Calculated properties

Within PBEsol, Ba3SrHf4O12 (space group Amm2) is found to have a unit-cell volume of 566.2 Å³, a number of atoms in the cell of 40 and a volume per atom of 14.16 Å³.
Ti8Pt8GaGe4Si3 (space group I-4m2) was studied in r²SCAN, where its cell volume (48 atoms) equals 830.4 Å³.
Within r2SCAN+rVV10, TaNb3C2N2 (space group P3m1) is found to have a unit cell volume of 88.89 Å³ and a number of formula units Z of 1.
Within EAM (force field), Co5Ni (space group Pm) is found to have a volume of the conventional unit cell (6 atoms) of 66.60 Å³.
Within PET-OMAD-S (machine-learned potential), Ba3Ag3Al2CdGe6 (space group F222) is found to have a cell volume of 1336 Å³ and a number of atoms in the cell of 60.
Rh2ZnB2 (space group I4/mmm) was studied in r²SCAN, where its volume of the unit cell (Z = 2) equals 108.6 Å³ and its volume per atom equals 10.86 Å³.
Within r²SCAN, NaCr5Se8 (space group C2/m) is found to have a conventional cell volume of 595.0 Å³ and a number of formula units Z of 2.
Within GFN1-xTB (tight binding), SnSi3 (space group P3m1) is found to have a cell volume of 194.9 Å³, a number of formula units Z of 2 and a volume per atom of 24.36 Å³.
Ga3AlO6 (space group R3) was studied in r²SCAN, where its unit cell volume (hexagonal axes) equals 280.3 Å³, its number of formula units Z equals 3 and its volume per atom equals 9.345 Å³.
In2TeSe (space group P-6m2) was studied in r2SCAN+rVV10, where its unit-cell volume equals 259.7 Å³ and its number of formula units Z equals 2.
La5Mg (space group P-3m1) was studied in r²SCAN, where its unit cell volume equals 211.4 Å³ and its number of formula units Z equals 1.
Mg2AuGa3 (space group Pmm2) was studied in r²SCAN, where its cell volume (Z = 1) equals 109.6 Å³ and its volume per atom equals 18.26 Å³.